r2SCAN+D3(BJ) predicts that TaZrS3Te (space group P3m1) (on the lattice of TaMoS3Te) has a min. optical phonon freq. at Γ (imag. as negative) of 25.37 cm^-1.

BEEF-vdW predicts that InGaSTe (space group P-3m1) (-1.5% biaxial strain in the (0001) plane, other dimensions held) has a min. optical phonon freq. at Γ (imag. as negative) of 18.75 cm^-1.

HSE gives C11b Ti₂Pd (+1.5% biaxial (110) strain at constant perpendicular cell length) a min. optical phonon freq. at Γ (imag. as negative) of 136.3 cm^-1.

GGA-PBEsol predicts that CdGa₂Se₂Te₂ (space group #5) (at the lattice parameters of MgGa₂Se₂Te₂) has a min. optical phonon freq. at Γ (imag. as negative) of 51.51 cm^-1.

GGA-PBEsol predicts that MgSbO3 (space group R-3) (on the lattice of MgBiO3) has a min. optical phonon freq. at Γ (imag. as negative) of 75.90 cm^-1, an ε_∞ (isotropic average) of 5.955, a long-wavelength index of refraction (isotropic average) of 2.440 and a birefringence (n_e − n_o) of -0.079.

r²SCAN gives the Ti-Ir-Au compound Ti₄IrAu (space group #123) a min. optical phonon freq. at Γ (imag. as negative) of 70.12 cm^-1.

GGA-PBEsol gives Zr3AlC (space group Pm-3m) a min. optical phonon freq. at Γ (imag. as negative) of 177.8 cm^-1.

HISS predicts that the Au-Sn compound Au₅Sn (space group #155) has a min. optical phonon freq. at Γ (imag. as negative) of 40.00 cm^-1.